First-principles data

Formula	Symmetry	Method	Net moment with spins free to turn [μB per formula unit]
Rh$_{3}$FeNa$_{2}$O$_{7}$	#194	r²SCAN+U, by a search for non-collinear orders	0.00
barium cuprate	#191	r²SCAN+U, by a search for non-collinear orders	0.00